Computed values

| formula | symmetry | functional | largest shear thickness coupling k2 [%] | largest clamped film e31f [C/m²] | largest harvesting figure [GPa] |
|---|---|---|---|---|---|
| SrMgNiH4 | P213 | r2SCAN | 0.6 | 0.19 | 0.23 |
| GeSbP | Pm | r²SCAN+rVV10 and r²SCAN | 2.6 | 0.32 | 0.52 |
| Y4O(NO3)(OH)9 | P21 | r2SCAN | 0.4 | 0.15 | 0.31 |
| AgAlP2S6 | C2 | r²SCAN+rVV10 and r²SCAN | 0.1 | 0.06 | 0.04 |